Computed values

At the r2SCAN+U level, MgMn3(P2O7)2 (space group P21/c) shows a conventional cell volume (44 atoms) of 496.3 Å³.
At the PBE level, SnSi3 (space group R3m) shows a unit cell volume (hexagonal axes, 12 atoms) of 287.7 Å³ and a volume per atom of 23.98 Å³.
At the PBEsol level, Ga5P2As3 (space group No. 160) shows a unit cell volume (hexagonal axes) of 648.1 Å³ and a number of formula units Z of 3.
According to r2SCAN+D4, CuAgI2 (space group No. 156) has a unit cell volume (Z = 1) of 113.4 Å³.
At the LDA level, Bi2CdS4 (space group No. 166) shows a unit-cell volume (hexagonal axes, 21 atoms) of 478.2 Å³.
At the HSE06 level, HgPbS2 (space group No. 156) shows a conventional cell volume of 107.6 Å³, a number of atoms in the cell of 4 and a volume per atom of 26.90 Å³.
At the r2SCAN+rVV10 level, BeC4O4·4H2O (space group No. 63) shows a unit cell volume of 818.2 Å³ and a number of atoms in the cell of 84.
According to PBEsol, Cd8RbCsAs6 (space group No. 10) has a unit-cell volume of 431.7 Å³ and a number of atoms in the cell of 16.
At the HISS level, Al2GaZn2 (space group No. 139) shows a unit cell volume of 179.4 Å³ and a number of atoms in the cell of 10.
At the PBEsol level, Fe3PtCo3W (space group No. 115) shows a unit cell volume (8 atoms) of 93.78 Å³.
According to r²SCAN, WSb2O6 (space group No. 2) has a unit cell volume of 513.4 Å³ and a number of atoms in the cell of 36.
At the r2SCAN+D3 level, VSb2I2 (space group P-3m1) shows a cell volume of 169.8 Å³, a number of atoms in the cell of 5 and a volume per atom of 33.96 Å³.
At the r2SCAN+U level, Co2SrBaO5 (space group No. 127) shows a volume of the unit cell (Z = 2) of 244.1 Å³.
According to vdW-DF3-opt2, Ga2HgS2 (space group No. 166) has a unit cell volume (hexagonal axes, Z = 3) of 363.0 Å³.
According to PBEsol, cubic GeTe (space group No. 225) has a unit cell volume (8 atoms) of 204.0 Å³.
According to r²SCAN, ZrMoGe (space group P4/nmm) has a cell volume of 106.0 Å³, a number of formula units Z of 2 and a volume per atom of 17.66 Å³.
At the rVV10 level, CoTaTe5 (space group No. 63) shows a cell volume (Z = 4) of 760.6 Å³.
According to PBEsol, NaLaSn2O6 (space group Fm-3m) has a conventional cell volume (40 atoms) of 539.5 Å³.
According to r²SCAN, Al7Co2Fe2 (space group No. 139) has a volume of the conventional unit cell of 271.5 Å³ and a number of atoms in the cell of 22.
At the r2SCAN+U level, K2Cu2Se3O9 (space group No. 12) shows a volume of the unit cell of 924.8 Å³ and a number of formula units Z of 4.
At the PBEsol level, RuLa (space group No. 194) shows a unit cell volume of 98.39 Å³ and a number of atoms in the cell of 4.
At the r²SCAN level, theta-Al45Cr7 shows a unit-cell volume (Z = 2) of 1589 Å³.
According to HSE06, Zn4BeMgS6 (space group No. 8) has a unit-cell volume of 463.7 Å³ and a number of formula units Z of 2.
According to optB88-vdW, trigonal Te (space group P3121) has a conventional cell volume of 105.8 Å³ and a number of atoms in the cell of 3.